DFT results

We ran PBEsol on BaPt3Ga4 (P4/mmm) and found that its conventional cell volume is 155.5 Å³, its number of formula units Z is 1 and its volume per atom is 19.44 Å³.
We ran r2SCAN on alpha-BaO8P2Zr and found that its unit cell volume is 360.7 Å³, its number of formula units Z is 2 and its volume per atom is 15.03 Å³.
When CCuGa (#216) is calculated with BLYP, the unit cell volume is 145.7 Å³ and the number of formula units Z is 4.
When Gd2Co2B3C (P1) is calculated with MACE-MPA-0 (machine-learned potential), the cell volume V (8 atoms) is 105.0 Å³ and the volume per atom is 13.13 Å³.
We ran r2SCAN on Sr4HfZrTi2O12 (Pmm2) and found that its volume of the unit cell (20 atoms) is 264.3 Å³ and its volume per atom is 13.22 Å³.
We ran r2SCAN on Be2CuNi (#123) and found that its unit-cell volume is 36.56 Å³, its number of formula units Z is 1 and its volume per atom is 9.140 Å³.
When LaPdSb (#216) is calculated with AM05, the cell volume V is 307.9 Å³ and the number of atoms in the cell is 12.
When Rb2Cd2PuTe4 (C2/m) is calculated with r2SCAN+rVV10, the unit cell volume is 645.5 Å³ and the number of formula units Z is 2.
When Te2Zr (#36) is calculated with r2SCAN+D3(BJ), the unit cell volume (Z = 4) is 377.7 Å³ and the volume per atom is 31.48 Å³.
When NaTaO3 (C2/m) is calculated with r2SCAN+rVV10, the volume of the conventional unit cell (Z = 8) is 547.6 Å³.
We ran r2SCAN+rVV10 on BeLiP (#160) and found that its cell volume (hexagonal axes) is 563.4 Å³, its number of formula units Z is 15 and its volume per atom is 12.52 Å³.
When MoN3Ta2 (#190) is calculated with HSE03+SOC, the unit cell volume is 132.9 Å³, the number of formula units Z is 2 and the volume per atom is 11.08 Å³.